First-principles data

Mo3Cu [Cmmm] by DFT (r2SCAN) => min. optical phonon freq. at Γ (imag. as negative) 80.66 1/cm, isotropically averaged linear thermal expansion coefficient (TEC) at 300 K 7.458 ppm/K, overall Grueneisen parameter (T = 300 K) 1.952, heat capacity at constant pressure (300 K) 96.36 J/(mol K), S_298.15 125.08 J/(mol K)
ZnScGaO4 [Imma] by DFT (r2SCAN) => C_V at 50 K 14.7 J/(mol K), C_V at 100 K 48.3 J/(mol K), C_V at 200 K 104.3 J/(mol K), C_V at 298 K 133.7 J/(mol K), C_V at 600 K 162.4 J/(mol K), C_V at 1000 K 170.1 J/(mol K)
BaZnSi [P6_3/mmc] by a learned potential, harmonic, on a structure that the potential relaxed and DFT didn't => edge ratio ν_high/ν_low of the lowest-lying vibrational band gap predicted by an ML potential (1 for a gapless spectrum) 1.29, zero-point energy from a machine-learned potential 26.8 meV atom⁻¹, S_vib (298 K, MLIP) 114.0 J/(mol K)
Rb2S3 [Cmc21] by r2SCAN+rVV10 => C_V at 50 K 56.0 J/(mol K), C_V at 100 K 87.5 J/(mol K), C_V at 200 K 109.0 J/(mol K), C_V at 298 K 116.5 J/(mol K), C_V at 600 K 122.5 J/(mol K), C_V at 1000 K 124.0 J/(mol K)